Calculated properties

With DFT (PBE), we obtain for BaSrHfSnO6 [Pmmm, no. 47] a unit cell volume (Z = 1) of 143.8 Å³ and a volume per atom of 14.38 Å³.
Calculations on MoInO4 [C2/c, no. 15] with DFT (PBEsol) yield a unit cell volume (24 atoms) of 277.6 Å³ and a volume per atom of 11.57 Å³.
With EAM (force field), we obtain for AuPt3 [I4/mmm, no. 139] a unit cell volume (Z = 2) of 123.7 Å³.
Calculations on Ru3Sn7 [Im-3m, no. 229] with r2SCAN meta-GGA yield a unit cell volume of 829.6 Å³ and a number of formula units Z of 4.
With r2SCAN+rVV10, we obtain for MoPtSe4 [P-6m2, no. 187] a unit cell volume (Z = 1) of 127.6 Å³ and a volume per atom of 21.26 Å³.
Calculations on LiHfRhSi [F-43m, no. 216] with DFT-LDA yield a unit cell volume (16 atoms) of 222.2 Å³.
With PET-MAD-S 1.6 (machine-learned potential), we obtain for In3AlGa2N3Sb3 [P31m, no. 157] a unit cell volume of 259.8 Å³, a number of atoms in the cell of 12 and a volume per atom of 21.65 Å³.
With DFT (PBE), we obtain for Cs3GdBr2Cl4 [C2/c, no. 15] a unit cell volume of 1886 Å³ and a number of atoms in the cell of 40.
With r2SCAN meta-GGA, we obtain for Ti5Co6In [Cmmm, no. 65] a unit cell volume (Z = 2) of 325.9 Å³.
Calculations on Hf2GaB6 [P6/mmm] with r2SCAN meta-GGA yield a unit cell volume of 87.78 Å³ and a number of formula units Z of 1.
With PET-OMAD-S (machine-learned potential), we obtain for NaBiHf2O6 [P4/mmm, no. 123] a unit cell volume of 134.3 Å³ and a number of formula units Z of 1.
Calculations on Pb2SeTe [R-3m, no. 166] with DFT (PBE) yield a unit cell volume (hexagonal axes) of 396.1 Å³ and a number of atoms in the cell of 12.
With vdW-DF-cx, we obtain for Na4HgP2 [R-3m, no. 166] a unit cell volume (hexagonal axes) of 547.8 Å³ and a number of formula units Z of 3.
Calculations on LaPbAlNbO6 [F-43m, no. 216] with MACE-MPA-0 (machine-learned potential) yield a unit cell volume of 497.5 Å³, a number of formula units Z of 4 and a volume per atom of 12.44 Å³.
With SOGGA, we obtain for SrZnC2O6 [R-3, no. 148] a unit cell volume (hexagonal axes) of 344.6 Å³, a number of atoms in the cell of 30 and a volume per atom of 11.49 Å³.
Calculations on beta-hafnium molybdate with r2SCAN meta-GGA yield a unit cell volume (Z = 4) of 568.0 Å³.
With r2SCAN+rVV10, we obtain for ZnCr2O2Cl4 [Cm, no. 8] a unit cell volume (Z = 4) of 690.5 Å³.
With r2SCAN meta-GGA, we obtain for Ru3Si4 [C2/m, no. 12] a unit cell volume (14 atoms) of 204.0 Å³ and a volume per atom of 14.57 Å³.
With rVV10, we obtain for CaZn2N2 [P-3m1, no. 164] a unit cell volume (5 atoms) of 63.90 Å³.
Calculations on CuTe2I [P21/c, no. 14] with r2SCAN+rVV10 yield a unit cell volume of 501.6 Å³ and a number of atoms in the cell of 16.
Calculations on CoAg2Zn5 [I4/mmm, no. 139] with r2SCAN meta-GGA yield a unit cell volume of 227.4 Å³, a number of formula units Z of 2 and a volume per atom of 14.21 Å³.
Calculations on RbBiGeS4 [P21/c, no. 14] with BEEF-vdW yield a unit cell volume (Z = 4) of 836.9 Å³ and a volume per atom of 29.89 Å³.
With SevenNet-l3i5 (machine-learned potential), we obtain for magnesium orthogermanate [R-3, no. 148] a unit cell volume (hexagonal axes) of 1740 Å³, a number of atoms in the cell of 126 and a volume per atom of 13.81 Å³.
Calculations on KYCu2P2 [P-3m1] with r2SCAN+rVV10 yield a unit cell volume (Z = 1) of 118.6 Å³.
Calculations on Cr2Sb2Ga2O9 [Pbam] with PBE+U yield a unit cell volume of 403.2 Å³, a number of formula units Z of 2 and a volume per atom of 13.44 Å³.
With r2SCAN meta-GGA, we obtain for AgTlS [Pnma, no. 62] a unit cell volume of 291.6 Å³, a number of formula units Z of 4 and a volume per atom of 24.30 Å³.
With rVV10, we obtain for TiSn2Pt2Se10 [C2/m, no. 12] a unit cell volume of 730.4 Å³ and a number of atoms in the cell of 30.
Calculations on Mn2ScO6 [P42/mnm, no. 136] with r2SCAN meta-GGA yield a unit cell volume (18 atoms) of 181.8 Å³.
Calculations on LaFeSe3 [Pm-3m, no. 221] with DFT (PBE) yield a unit cell volume (Z = 1) of 113.7 Å³.
Calculations on Cu6HfTaTe7I [R3m, no. 160] with r2SCAN meta-GGA yield a unit cell volume (hexagonal axes) of 1310 Å³ and a number of formula units Z of 3.
Calculations on ScSn3Bi5 [P-6m2, no. 187] with r2SCAN+rVV10 yield a unit cell volume (Z = 1) of 277.9 Å³.
Calculations on Ti3CN2 [P-3m1, no. 164] with r2SCAN meta-GGA yield a unit cell volume of 58.17 Å³ and a number of formula units Z of 1.